formula & space group & theory & result \\
\hline
HfO₆Pb₂Sn & P4/mmm, No. 123 & SevenNet-l3i5 (machine-learned potential) & cell volume V 141.9 Å³; number of atoms in the cell 10; volume per atom 14.19 Å³ \\
CNb₂Ti & P6₃/mmc, No. 194 & PET-OMat-S (machine-learned potential) & unit cell volume (8 atoms) 123.0 Å³ \\
CHf₃N₂ & Cmmm, No. 65 & r2SCAN & unit cell volume 285.2 Å³; number of formula units Z 4; volume per atom 11.88 Å³ \\
A15 GaV₃ & - & MS2 & unit cell volume 106.7 Å³; number of atoms in the cell 8 \\
ScTiW₄ & F4̄3m, No. 216 & BEEF-vdW & unit cell volume 432.5 Å³; number of formula units Z 4 \\
BaAlGaO3H2 & P-62c & PBEsol & volume of the conventional unit cell (16 atoms) 203.4 Å³ \\
In3BO3 & P63/m & r2SCAN & unit cell volume (Z = 2) 239.9 Å³ \\
SbTa₃ & Pm3̄n, No. 223 & PBEsol & volume of the unit cell 144.0 Å³; number of atoms in the cell 8 \\
RbAu3AsI & P3m1 & PET-OMat-S (machine-learned potential) & unit cell volume 211.5 Å³; number of atoms in the cell 6 \\
Co2NCl & P3m1 & PBEsol & unit cell volume 49.07 Å³; number of formula units Z 1; volume per atom 12.27 Å³ \\
MoAs2 & C2/m & r2SCAN & cell volume V 203.5 Å³; number of formula units Z 4 \\
HfZrTiN3 & Imm2 & PBEsol & volume of the unit cell 131.0 Å³; number of atoms in the cell 12 \\
BaSb₄ & P2₁/c, No. 14 & PBEsol & unit cell volume 396.0 Å³; number of atoms in the cell 10; volume per atom 39.60 Å³ \\
HLaO & F4̄3m, No. 216 & LDA & unit-cell volume (Z = 4) 173.6 Å³; volume per atom 14.46 Å³ \\
KNiO₉P₃ & R3, No. 146 & PBE & cell volume V (hexagonal axes) 640.9 Å³; number of formula units Z 3 \\
BaCu₄O₆Pb & C2/m, No. 12 & PBEsol & volume of the unit cell 337.5 Å³; number of formula units Z 2 \\
As₂Lu₆PSb₃ & C2/m, No. 12 & PBEsol & volume of the unit cell 576.8 Å³; number of formula units Z 2 \\
TaTiC2 & P4/mmm & PET-OMat-S (machine-learned potential) & volume of the unit cell (4 atoms) 42.99 Å³; volume per atom 10.75 Å³ \\
CsLaO₅Tl₂ & P4/mmm, No. 123 & r2SCAN & unit-cell volume 156.2 Å³; number of formula units Z 1 \\
TiS3 & P21/m & LDA & volume of the unit cell 137.6 Å³; number of formula units Z 2 \\
Ru₃Ti₂Zr & P4/mmm, No. 123 & HSE06 & volume of the unit cell 91.26 Å³; number of formula units Z 1 \\
At₂I & C2, No. 5 & r²SCAN+D3(BJ) & volume of the conventional unit cell 557.6 Å³; number of atoms in the cell 12 \\
BaBiCs & P4/nmm, No. 129 & r2SCAN & cell volume V (Z = 2) 334.4 Å³; volume per atom 55.73 Å³ \\
HfPt₇ & Fm3̄m, No. 225 & GFN1-xTB (tight binding) & unit cell volume (Z = 4) 584.6 Å³ \\